DFT results

Q: What does hybrid DFT (HSE06) give for HI2O5F (P1)?
A: The calculated energy band gap is 4.5 eV.

Q: What does DFT (r2SCAN) give for monoclinic RbK3Cd2Pb2 (Pm, monoclinic)?
A: The calculated energy band gap is 0.2 eV.

Task: estimate the hybrid DFT (HSE06) result for elpasolite Rb2KHoF6 (Fm-3m, cubic) (remark: 4f levels left out).
Answer: calculated energy band gap 8.2 eV

Q: What does hybrid DFT (HSE06) give for hexagonal YZnAl (P63/mmc, hexagonal)?
A: The calculated energy band gap is 0.0 eV.